Calculations on Ca<sub>4</sub>YO(BO<sub>3</sub>)<sub>3</sub> (yttrium calcium oxyborate) [Cm, monoclinic] (at 300 K) with r2SCAN yield a median speed (heat carriers) of 2.8 km/s.
Calculations on MoCuAsS [R3m, rhombohedral] with r2SCAN+rVV10 yield a bulk modulus of 132 GPa.
With SevenNet-0 (machine-learned potential), we obtain for ordered Sr<sub>0.5</sub>Ca<sub>0.5</sub>SO<sub>4</sub> [R-3, rhombohedral] a formation energy of -2.2 eV per atom.
With r2SCAN, we obtain for SrZnO<sub>2</sub> (strontium zinc oxide) [Pna2<sub>1</sub>, orthorhombic] a largest shear thickness coupling k2 of 44.7 %, a largest clamped film e31f of 1.94 C/m² and a largest harvesting figure of 34.7 GPa.
Calculations on FeRhAl2 [P4/mmm] with PBEsol+SOC yield a net magnetic moment of 0.1 μB per atom.
Calculations on Au substituting for V in L10 VIr [P4/mmm] (1 in 16) with r2SCAN yield a lattice constant a of 2.741 Å, a lattice constant c of 3.662 Å, a mean distance from the doped site to its 12 nearest neighbours of 2.737 Å and a change in volume per atom of 0.857 %.
With r2SCAN, we obtain for Ba<sub>4</sub>Ag<sub>2</sub>SiSe [P4/mmm, tetragonal] a net magnetic moment of 0.0 μB per atom.
Calculations on KNiO<sub>6</sub>I [P312, trigonal] (+2.4% uniaxial strain along [0001]) with HSE06+BSE yield an energy of the lowest bright exciton of 2.660 eV and an onset of strong absorption (10 per μm) of 2.504 eV.
Calculations on an excess electron self-trapped as a small polaron in AgC<sub>6</sub>F<sub>5</sub> (pentafluorophenylsilver) [Cmcm, orthorhombic] with r2SCAN+rVV10 (remark: no self-trapped carrier was found) yield a trapping energy of 0.00 eV.
With r2SCAN, we obtain for SrB<sub>2</sub>O<sub>4</sub> (strontium metaborate) [P2<sub>1</sub>/c, monoclinic] (at 600 K) a cubic forces at classical thermal displacements percent of harmonic of 15, a four phonon percent of heat carrying phonons scattering of 9 and a tunnelling percent of conductivity of 18.
With HSE06, we obtain for ScBr<sub>3</sub> (scandium bromide) [R-3, rhombohedral] a computed least direct gap of 4.38 eV, a computed band gap with spin-orbit coupling of 4.00 eV and a computed least direct gap with spin-orbit coupling of 4.30 eV. Experimentally, it has an optical gap of 3.5 eV (p to d band edge, approximate, optical absorption).
Calculations on TiTaSnSe<sub>6</sub> [P3m1, trigonal] (on the lattice of HfTaSnSe6) with HSE06+D3(BJ) yield a density of states within about 0.2 eV of the Fermi level of 0.268 states/eV per atom.
With r2SCAN, we obtain for Sr<sub>2</sub>CdZn<sub>4</sub>Sn<sub>3</sub> [P-4m2, tetragonal] a states at the Fermi level of 0.28 per eV per atom.
With PBEsol, we obtain for Sc incorporated on the Zr sublattice in ZrRhGa [P-62m, hexagonal] (11.1% Sc) (remark: doubtful: the cells may differ in a second way, such as a distortion that only some of them made, so their differences needn't come from the stated change) a density of states within about 0.4 eV of the Fermi level of 0.566 states/eV per atom.
With r2SCAN, we obtain for the (100) BaPd<sub>2</sub>P<sub>2</sub> surface [P4/mmm, tetragonal] (BaPd termination above PdP<sub>2</sub>) a work function of 2.9 eV.
Calculations on Sr<sub>6</sub>ZrO<sub>8</sub> [Fm-3m, cubic] (at 2 GPa) with PBEsol yield a lowest optical phonon at the zone centre (negative if imaginary) of 70.51 cm⁻¹, a mean lattice thermal conductivity at 300 K of 5.528 W/(m K) and a mean lattice thermal conductivity at 300 K with a single isotope of each element of 5.543 W/(m K).
Calculations on an YSi contact on ZnS(110) with r2SCAN yield an interface energy of -1.61 J/m².
Calculations on Ca<sub>3</sub>AlSb<sub>3</sub> [Pnma, orthorhombic] with r2SCAN+rVV10 (remark: without LO-TO splitting) yield a highest zone-center phonon frequency of 307 cm⁻¹.
Calculations on a free-standing 2D crystal of Hf<sub>2</sub>PtSe<sub>4</sub>Te<sub>2</sub> [Cm, monoclinic] (1 layer) with r2SCAN+D3(BJ) yield a cleavage energy of 0.4 J/m².
With r2SCAN, we obtain for SrAl<sub>2</sub>O<sub>4</sub> (strontium aluminate) [P6<sub>1</sub>22, hexagonal] a gap slope with pressure of 46.5 meV/GPa, a computed gap slope with log volume of -4.46 eV, a computed least direct gap slope with log volume of -4.46 eV and a hydrostatic bulk modulus of 95.8 GPa.
Calculations on Y<sub>6</sub>Mg<sub>5</sub>Ag [Cmmm, orthorhombic] with r2SCAN yield a colour CIELAB (L*) of 78, a colour CIELAB (a*) of 2, a colour CIELAB (b*) of 0.00 and a colour CIELAB (C*) of 2.
With r2SCAN, we obtain for Mg<sub>14</sub>HfSb [Amm2, orthorhombic] a quadrupole coupling size (Sb) of 178 MHz and a highest NQR line (Sb) of 49.8 MHz.
Calculations on BaLaAgO<sub>3</sub> [P2<sub>1</sub>/m, monoclinic] with r2SCAN yield a shear modulus of 17.0 GPa, a Young's modulus of 47.5 GPa, a Poisson ratio of 0.40, a density of 5.85 g/cm³, a hydrostatic bulk modulus of 76.9 GPa and a universal anisotropy index of 1.2.
Calculations on hole-type charge carriers in ordered Hg<sub>0.5</sub>Cd<sub>0.25</sub>Zn<sub>0.25</sub>S [I-42m, tetragonal] with r2SCAN+SOC (remark: The undoped crystal's own electrons and holes change the coefficient by 10 μV/K or more up to 10¹⁸ per cm³ at 900 K, and the second set's often at heavier doping and lower temperature too. Those values hang on the gap, and on giving electrons and holes the same relaxation time. r2SCAN usually makes a gap too narrow. HSE06 gives these bands a gap of 1.38 eV) yield a highest power factor over relaxation time (300 K) of 14 ×10¹⁰ W/(m K² s), a highest power factor over relaxation time (600 K) of 42 ×10¹⁰ W/(m K² s) and a highest power factor over relaxation time (900 K) of 72 ×10¹⁰ W/(m K² s).